DFT results

r²SCAN predicts that ZnMoO4 [P2/c, #13] ((100) plane strained biaxially by -4.5%) has a lowest optical phonon at the zone centre (negative if imaginary) of 107.0 cm⁻¹.
r²SCAN predicts that Ti2WPt [P4/mmm, #123] has a states at the Fermi level of 0.65 per eV per atom.
PET-OMAD-S (machine-learned potential) predicts that Na2MgTiTe4 [P2/m, #10] has a volume of 27.0 Å³ per atom.
HSE06+D3 predicts that K4Si23 [Pm-3n, #223] has a Debye temperature of 603 K. Experimentally, it has a Debye temperature of 577 K (type-I clathrate).
r2SCAN + SOC gives holes in Ba4YSbO8 [Cmmm, #65] (remark: The holes are so heavy that they may hop rather than move in bands, which the calculation assumes) a highest power factor over relaxation time (300 K) of 6.6 ×10¹⁰ W/(m K² s), a highest power factor over relaxation time (600 K) of 6.6 ×10¹⁰ W/(m K² s) and a highest power factor over relaxation time (900 K) of 9.1 ×10¹⁰ W/(m K² s).
PET-OMat-S (machine-learned potential) predicts that InGa3NAs3 [P3m1, #156] (remark: without LO-TO splitting) has a highest zone-center phonon frequency of 490 cm⁻¹.
r²SCAN gives Ni6ZnB2 [Immm, #71] a mean Bader charge (Ni) of 0.03 e, a mean Bader charge (Zn) of 0.26 e and a mean Bader charge (B) of -0.23 e.
HSE gives Mg3Hf2TiN6 [C2/m, #12] an electronic permittivity of 7.37, a refractive index of 2.71, a birefringence of 0.437, a reflectance below the gap of 0.213 and an electronic polarisability of 21.0 Å³ per formula unit.
r2SCAN with HSE06 band edges predicts that the Mn_Ga defect in Ca5Ga6O14 [Cmc2_1, #36] (at (0.14, 0.15, 0.74) on the 8b Wyckoff position) has a transition level above valence band (+2/+1) of 1.59 eV, a transition level below conduction band (+2/+1) of 3.31 eV, a transition level above valence band (+1/0) of 2.37 eV, a transition level below conduction band (+1/0) of 2.54 eV, a transition level above valence band (0/-1) of 3.73 eV and a transition level below conduction band (0/-1) of 1.18 eV.
r2SCAN+rVV10 gives C8H19ClGaN [P-1] an electrons per atom (filled shells, Ga 4p) of 1.0, a band centre from the valence band top (filled shells, Ga 4p) of -2.78 eV, an electrons per atom (filled shells, C 2p) of 3.1, a band centre from the valence band top (filled shells, C 2p) of -4.40 eV, an electrons per atom (filled shells, Cl 3p) of 5.5 and a band centre from the valence band top (filled shells, Cl 3p) of -2.03 eV.
HSE predicts that BaCaMnF7 [P2_1/c, #14] has a computed least direct gap of 3.91 eV.
r²SCAN predicts that BaSiN2 [Cmce] has a formation energy of -1.37 eV per atom.
HSE predicts that CaScPuO6 [P-31c, #163] has a computed least direct gap of 3.12 eV.
r2SCAN+rVV10 gives cubic antiperovskite Ba3SnN a plasma frequency of 2.85 eV, a rms Fermi velocity of 2.95 ×10⁵ m/s, a resistivity times mean free path of 19.8 ×10⁻¹⁶ Ω m² and a spin polarisation of current of -63 %.
r2SCAN+rVV10 shifted to the HSE06 gap predicts that LaBi3O4I4 [Amm2, #38] has a computed onset above band gap of 0.33 eV, an onset of direct absorption at 10 per μm of 3.78 eV, a direct absorption at 589 nm of 0.00 per μm and an efficiency of an ideal solar cell 0.5 μm thick by direct absorption of 6.2 %.
r²SCAN predicts that a self-trapped hole in BaSn(PO4)2 [C2/m] has a trapping energy of 0.95 eV, a level above valence band of 2.41 eV, a distortion energy of 1.46 eV and a hopping barrier of 0.35 eV.